First-principles data

C8H20Cu3N2O14P4 (P-1)
functional: r2SCAN+rVV10
in-plane hole effective mass m*_h,∥: 6.3 mₑ
m_dh*: 9.2 mₑ
effective density of states in the valence band at room temperature: 7e+20 per cm³
energy separation to the next valence band of the same spin: 0.06 eV
absolute energy difference between the majority- and minority-spin VBMs: 0.08 eV

GdCrCl6 (C2)
functional: r2SCAN+U+rVV10
in-plane hole effective mass m*_h,∥: 6.0 mₑ
m_dh*: 3.8 mₑ
effective density of states in the valence band at room temperature: 1.9e+20 per cm³
energy separation to the next valence band of the same spin: 0.12 eV
absolute energy difference between the majority- and minority-spin VBMs: 0.23 eV